DFT results

compound, space group, system, theory, remark, result
Ca2B6O11, P2_1/c, "neutral B vacancy defect (Vac_B), in the boron-rich limit, 4e position at fractional coordinates 0.29, 0.06, 0.96", r²SCAN, -, unrelaxed defect formation energy 10.95 eV; change in net magnetic moment 1 μ_B
CaH2P2O7, C2/c, "neutral H vacancy defect (Vac_H), in the hydrogen-rich limit", r²SCAN, -, unrelaxed defect formation energy 3.27 eV; change in net magnetic moment 1 μ_B
Pd21Ge8, I4_1/a, "neutral Ge vacancy defect (Vac_Ge), 16f (0.1, 0.05, 0.68), under germanium-rich growth conditions", r²SCAN, -, unrelaxed defect formation energy 2.65 eV; change in net magnetic moment 0.0 μ_B
Y2Pd2In, P4/mbm, "neutral In vacancy, In-rich", r²SCAN, -, unrelaxed defect formation energy 2.43 eV
ScSr2F7, P2_1/c, "neutral Sc vacancy defect (Vac_Sc), in the scandium-rich limit", r²SCAN, -, unrelaxed defect formation energy 20.51 eV; change in net magnetic moment 1 μ_B
ordered ZnTe0.25Se0.75, R3m, "neutral Zn vacancy defect (Vac_Zn), Wyckoff position 3a at (0, 0, 0), Zn-rich limit", r2SCAN+rVV10, -, unrelaxed defect formation energy 2.30 eV; change in net magnetic moment 0.0 μ_B
ZnS, P3m1, "neutral Zn vacancy defect (Vac_Zn), Wyckoff position 1a at (0, 0, 0.25), Zn-rich limit", r²SCAN, -, unrelaxed defect formation energy 4.78 eV
Ga5Ni6Mg, Cmmm, "neutral Ga vacancy defect (Vac_Ga), 4j site at (0, 0.34, 0.5), Ga-rich conditions", r²SCAN, ends as Ni on Ga's site beside a vacancy of Ni, unrelaxed defect formation energy 1.86 eV; change in net magnetic moment 0.0 μ_B
Ru2Gd5O12, C2/m, "neutral Ru vacancy defect (Vac_Ru), in the ruthenium-rich limit", r²SCAN, -, unrelaxed defect formation energy 9.10 eV; change in net magnetic moment 2.2 μ_B
Zr2Cr4Si5, Ibam, "neutral Zr vacancy, Zr-rich", r²SCAN, -, unrelaxed defect formation energy 3.43 eV; change in net magnetic moment 0.1 μ_B
NbAs, P-6m2, "neutral Nb vacancy defect (Vac_Nb), in the niobium-rich limit", r²SCAN, -, unrelaxed defect formation energy 3.96 eV; change in net magnetic moment 0.0 μ_B
GaPtPdSc, F-43m, "neutral Pt vacancy defect (Vac_Pt), in the platinum-rich limit", r²SCAN, -, unrelaxed defect formation energy 1.85 eV